C24H28N4O4 [#2] by r²SCAN+rVV10 shifted to the HSE06 gap -> index of refraction at 10° to the b-axis for a wavelength of 589 nm 1.57, refractive index at 589 nm in a direction 16° from the a axis 1.91, index of refraction at 589 nm almost perpendicular to the ab-plane 1.98